When trigonal W7Mg3N12 (space group P-31m) is calculated with a learned potential, on a structure that the potential relaxed and DFT didn't, the volume by a learned potential, on a structure that it relaxed and DFT didn't is 10.07 Å³ per atom, the formation energy by a learned potential, on a structure that it relaxed and DFT didn't is -0.698 eV per atom and the energy above rivals by a learned potential, on a structure that it relaxed and DFT didn't is -1 meV per atom.